Simulation summary

At the r2SCAN meta-GGA level, tetragonal VRh3Ga2 (P4/mmm, tetragonal) shows a log moment slope with log volume of 3.47 and a hydrostatic bulk modulus of 216 GPa.

At the r2SCAN meta-GGA level, NiRh5Pt4 (P4/mmm) shows a log moment slope with log volume of 5.37 and a hydrostatic bulk modulus of 255 GPa.